Calculated properties

r2SCAN+rVV10 predicts that LuOBr in P4/nmm (at 300 K) has a phonon thermal conductivity (κph) of 5.4 W/(m·K), a lattice thermal conductivity κl in the absence of isotopic disorder of 5.4 W/(m·K), a lattice contribution to the thermal conductivity with 100 nm grains of 4.4 W/(m·K), a thermal diffusivity α (lattice only) of 2.9 mm²/s, a volumetric heat capacity at constant volume of 1.84 MJ/(m³ K) and a specific-heat-weighted anharmonic phonon linewidth in percent of frequency of 1.9.
r2SCAN+rVV10 with HSE06 band edges predicts that Sn incorporated on the As sublattice in RbGe3As3 in No. 62 (site 4c at 0.04 0.25 0.87) has a (0/−) level relative to the valence band maximum of 0.06 eV and a (0/−) level's depth below the conduction band minimum of 1.16 eV.